r2SCAN+rVV10 gives Ag2HgSnTeSe3 (space group Cm, no. 8) an average volume of silver atoms by Bader partitioning of 23.8 Å3, an average volume of mercury atoms by Bader partitioning of 27.9 Å3, an average volume of tin atoms by Bader partitioning of 23.0 Å3, an average volume of tellurium atoms by Bader partitioning of 38.2 Å3 and an average volume of selenium atoms by Bader partitioning of 31.3 Å3. DFT (r2SCAN) predicts that UCoSn (space group P-62m, no. 189) has a density of states at the Fermi level with spin-orbit coupling of 0.54 per eV per atom. r2SCAN+rVV10 with HSE06 band edges predicts that F_{O} in C6H6AgNO3S (space group P2_1/c, no. 14) (4e (0.11, 0.5, 0.76), μ_i from equilibrium with the host's decomposition phases) has a defect formation energy of the 0 charge state for E_F at the valence band edge of 1.63 eV and a defect formation energy of the -1 charge state for E_F at the valence band edge of 3.73 eV. r2SCAN+rVV10 gives glassy silicon calcium oxynitride (Ca/(Si+Ca) = 0.31, N/(N+O) = 0.52) (remark: a learned potential made the glass; this method failed its lab check; its conductivities tend to be low) a vibrational thermal conductivity at 100 K in the Allen–Feldman model of 0.430 W m⁻¹ K⁻¹, a vibrational thermal conductivity at 150 K in the Allen–Feldman model of 0.624 W m⁻¹ K⁻¹, a vibrational thermal conductivity at 200 K in the Allen–Feldman model of 0.761 W m⁻¹ K⁻¹, a vibrational thermal conductivity at 250 K in the Allen–Feldman model of 0.859 W m⁻¹ K⁻¹, a vibrational thermal conductivity at 400 K in the Allen–Feldman model of 1.03 W m⁻¹ K⁻¹ and a vibrational thermal conductivity at 500 K in the Allen–Feldman model of 1.09 W m⁻¹ K⁻¹. DFT (r2SCAN) gives Ca2Zn7Al (space group P-4m2, no. 115) (with the lattice vectors of Sr2Zn7Al) a DOS near E_F (about ±0.2 eV) of 0.427 states/eV per atom. PET-MAD-S 1.6 (machine-learned potential) gives V9Nb2 (space group C2/m, no. 12) (pressurized to 6 GPa) an average volume per atom of 13.8 Å3/atom. DFT (r2SCAN) gives Y6SnP2S3 (space group C2/m, no. 12) a density of states at the Fermi energy of 0.29 per eV per atom. DFT (r2SCAN) predicts that Cu3Nb(PO4)4 (space group Pm, no. 6) has a density of states at the Fermi energy of 0.087 per eV per atom.